## Ba2Si5N8 (Pmn21)
r2SCAN results
calculated energy gap: 3.34 eV
lab value: optical gap 4.0 eV (reflection spectrum)

## RbAg2ICl6 (P1)
r2SCAN+rVV10 results
occupied Cl 3p band center relative to the valence band maximum: -2.61 eV